DFT results

Q: What does band alignment (HSE06, as a correction to r²SCAN) give for CaGdGaHfO6 (010) (space group Pc) (against: GaN)?
A: The HSE06 CBO vs. GaN is 2.12 eV, the HSE06 valence band offset (hole barrier) from GaN is 1.25 eV and the lowest carrier injection barrier from GaN calculated with the HSE06 hybrid functional is 1.25 eV.